DFT results

Compound	Symmetry	Case	Theory	Remark	Result	experiment
Heusler MnCo$_{2}$Si	Fm$\bar{3}$m	+4.5% biaxial strain parallel to (110)	PBEsol+DMFT	-	computed band gap 0.0 eV	unstrained MnCo2Si (full-Heusler, Fm-3m): band gap = 0 eV (metallic, no gap)
TiNbCo$_{2}$Cu	Pmc2$_{1}$	-	r2SCAN	-	density of states within about 0.4 eV of the Fermi level 0.777 states/eV per atom; shear modulus (Hill average) 68.14 GPa; Young's modulus (Hill average) 182.1 GPa; Poisson's ratio (Hill average) 0.337; longitudinal speed of sound in a polycrystal 5.891 km/s; transverse speed of sound in a polycrystal 2.924 km/s	-
La$_{3}$NbO$_{7}$	Cmcm	V$_\text{O}$ center, Wyckoff position 16h (0.12, 0.31, 0.53)	DD-RSH-CAM	further charges may be stable; The perfect crystal gains by a distortion that a defect or a carrier set off in another calculation, so it is probably unstable at 0 K, and these numbers are for the undistorted form	transition level above valence band (+2/+1) 4.39 eV; transition level below conduction band (+2/+1) 0.98 eV	-
Mn$_{2}$PdO$_{6}$	C2/m	at T = 300 K	r2SCAN+U+rVV10	-	median speed (heat carriers along the worst direction) 1.4 km/s; median lifetime (heat carriers along the worst direction) 48 ps	-
ordered Sn$_{0.5}$Ge$_{0.5}$Te$_{0.5}$Se$_{0.5}$	R3m	-	HSE06	-	computed least direct gap 1.20 eV; computed band gap with spin-orbit coupling 0.00 eV	-
Sc$_{4}$C$_{2}$F$_{3}$	P$\bar{3}$m1	-	r2SCAN+rVV10	-	states at the Fermi level per eV per atom of its element (Sc 3d) 0.58; states at the Fermi level per eV per atom of its element (C 2p) 0.047; states at the Fermi level per eV per atom of its element (F 2p) 0.032	-
CaAs$_{2}$S$_{4}$	P1	-	r2SCAN	-	refractive indices for light polarised (at θ = 81° from z and φ = 82° from x) 2.329; refractive indices for light polarised (at θ = 19° from z and φ = −160° from x) 2.730; refractive indices for light polarised (at θ = 73° from z and φ = −11° from x) 2.980	-
LuBiO3	R-3	-	r2SCAN	-	elastic constant (C11) 199 GPa; elastic constant (C12) 107 GPa; elastic constant (C13) 53.2 GPa; elastic constant (C33) 102 GPa; elastic constant (C44) 48.8 GPa; elastic constant (C14) -13.2 GPa	-